Calculated properties

We ran r2SCAN+rVV10 on Rb2K3AgBr6 [C2/m, no. 12] and found that its hole mass (at 8° from [101]) is 7.6 m_e and its hole mass (at 7° from [10−1]) is 17 m_e.
When GdYBr3 [C2/m, no. 12] is calculated with r2SCAN+rVV10, the volume is 29.9 Å³ per atom.
We ran r2SCAN+rVV10 on Cs2MnSe2 [Ibam, no. 72] and found that its density is 4.47 g/cm³.
When Ca2LaRh(031) surface [Pnma, no. 62] is calculated with DFT (r2SCAN), the surface energy is 0.58 J/m².
We ran DFT (r2SCAN) on Ca2Pd3Ge [R-3m, no. 166] and found that its quadrupole coupling size (Ge) is 0.258 MHz and its highest NQR line (Ge) is 0.043 MHz.
When CaInGaF6 [P312, no. 149] is calculated with DFT (r2SCAN), the energy above hull is 69 meV/atom, the cohesive energy is 4.45 eV/atom and the density is 3.59 g/cm³.
When Mg2Pt4ZnSi3 [P-4m2, no. 115] is calculated with DFT (r2SCAN), the absorption of a small sphere in water (400 to 700 nm) is 20 μm²/μm³ and the absorption of a small sphere in water (700 to 1350 nm) is 4.8 μm²/μm³.
We ran r2SCAN+U+rVV10 on Tl4MnCl6 [P4/mnc, no. 128] and found that its mean spins with what they induce (Mn) is 5 μB.
We ran r2SCAN with HSE06 band edges on the In vacancy (V_In) in InSbO4 [P2_1/c, no. 14] (optimal growth conditions for forming the defect) and found that its formation energy with Fermi level at valence band top (charge +3) is 4.93 eV, its formation energy with Fermi level at valence band top (charge +2) is 4.73 eV, its formation energy with Fermi level at valence band top (charge +1) is 5.37 eV, its formation energy with Fermi level at valence band top (charge 0) is 6.64 eV, its formation energy with Fermi level at valence band top (charge -1) is 8.07 eV and its formation energy with Fermi level at valence band top (charge -2) is 9.68 eV.
When YRh3In2 [P-3m1, no. 164] is calculated with DFT (r2SCAN), the absorption of a small sphere in water (400 to 700 nm) is 16 μm²/μm³ and the absorption of a small sphere in water (700 to 1350 nm) is 5.6 μm²/μm³.
When AgCdAsO4 [Fdd2, no. 43] is calculated with r2SCAN + SOC, the valence spin splitting is 18 meV and the conduction spin splitting is 0.00 meV.
When TiHf2B6 [P6/mmm, no. 191] is calculated with PET-OMat-S (machine-learned potential), the lowest optical phonon at the zone centre (negative if imaginary) is 186.4 cm⁻¹.